| crystal | symmetry | functional | remark | result |
|---|---|---|---|---|
| a-Co79P11Nb10 | - | DFT-r2SCAN | a learned potential made the glass | volumetric mass density 8.49 g/cc |
| Mo36Se43 | No. 143 | DFT-r2SCAN | - | crystal density 5.91 g/cc; formation energy with respect to competing phases 70 meV atom⁻¹; energy of cohesion 4.48 eV atom⁻¹; D(EF) 0.46 per eV per atom |
| Na2VMnH6 | No. 128 | r²SCAN+rVV10 | - | crystal density 2.59 g/cc; formation energy with respect to competing phases 29 meV atom⁻¹; energy of cohesion 2.68 eV atom⁻¹ |
| melt-quenched amorphous Hf0.6La0.4O0.79N0.673 | - | r²SCAN+rVV10 | a learned potential made the glass | volumetric mass density 8.09 g/cc |
| TaNiTe2 | No. 53 | r²SCAN+rVV10 | - | crystal density 9.07 g/cc; formation energy with respect to competing phases -4 meV atom⁻¹; energy of cohesion 4.98 eV atom⁻¹; D(EF) 0.41 per eV per atom |
| TiTaFeCoAs2 | No. 11 | DFT-r2SCAN | - | crystal density 9.83 g/cc; formation energy with respect to competing phases 127 meV atom⁻¹; energy of cohesion 5.15 eV atom⁻¹; D(EF) 0.50 per eV per atom |
| amorphous Nb40Ta30Ti30 oxide | - | r²SCAN+rVV10 | a learned potential made the glass | mass per unit volume 5.338 g/cc; elastic modulus 86.444 GPa; cation coordination number (mean) 5.511; avg. bond length 1.941 Å; ΔEf -3.018 eV atom⁻¹ |
| Ag5Te4 | Pmm2 | DFT-r2SCAN | - | crystal density 7.33 g/cc; formation energy with respect to competing phases 69 meV atom⁻¹; energy of cohesion 2.62 eV atom⁻¹; D(EF) 0.54 per eV per atom |